DFT (PBE) run on Zr5Ca2O12 [P1] finished: average volume per atom = 13 Å³/atom
r2SCAN meta-GGA run on Be3ZnTe4 [P-43m] finished: maximum eigenvalue of the hole effective-mass tensor = 0.473 m_0, energy separation to the next band at the valence band maximum = 0.00 eV, electron Fermi surface complexity factor = 0.9